First-principles data

r²SCAN predicts that AgCu₂HO₁₀S₂ [C2/m, No. 12] has an electron effective mass m* of 6.30 mₑ.

r²SCAN gives CrNi₁₄V [P4/mmm, No. 123] a ρ × λ (worst axis) of 13.9 ×10⁻¹⁶ Ω m² and a transport spin polarization of 14 %.

r²SCAN predicts that AuHfPdZr [P4mm, No. 99] has a modulus of the zirconium nuclear quadrupole coupling e²Qq/h of 15.1 MHz, a highest nuclear quadrupole resonance frequency of zirconium of 4.54 MHz, a Vzz at the Pd nucleus of -8.37 ×10²¹ V/m², an electric field gradient asymmetry η at the palladium nucleus of 0.00, a modulus of the palladium nuclear quadrupole coupling e²Qq/h of 134 MHz and a highest nuclear quadrupole resonance frequency of palladium of 40.1 MHz.

r2SCAN+rVV10 shifted to the HSE06 gap predicts that CCaI₂N₂Yb [Cm, No. 8] has a refractive index at 589 nm at 19° to the c axis of 1.90, a real part of the refractive index for E ∥ b at 589 nm of 1.95 and a refractive index for 589 nm light polarised at an angle of 13° to the a-axis of 2.15.

r2SCAN+rVV10 gives As₃SrZn₃ [P6₃/m, No. 176] a Bader partial charge averaged over Sr sites of 1.44 e, a Bader partial charge averaged over Zn sites of 0.47 e and a Bader partial charge averaged over As sites of -0.95 e.

r²SCAN predicts that γ-Co₂Zn₁₁ has a mean atoms-in-molecules (AIM) basin volume for Co of 12.8 Å^3 and a mean atoms-in-molecules (AIM) basin volume for Zn of 13.3 Å^3.

HSE gives AuBr₂ClK₂Rb₂ [P2/m, No. 10] (+2.4% biaxial strain in the (001) plane) a calculated smallest valence-to-conduction band gap at the same k-point of 3.772 eV, a strain energy per atom of 2.151 meV/atom and an average of the two in-plane principal stresses (tension taken as positive) of 0.418 GPa.

HSE predicts that a V(O) center in 3R-silver gallate (remark: further charges may be stable) has a PL band width W(300 K) for electron capture by the +2 state of 0.36 eV.